First-principles data

When C8H32N4O16P4 (I-4) is calculated with r²SCAN+D3(BJ), the calculated min. direct gap is 6.236 eV.
We ran PBE0 on LiPO2 (P21/m) and found that its calculated min. direct gap is 5.579 eV.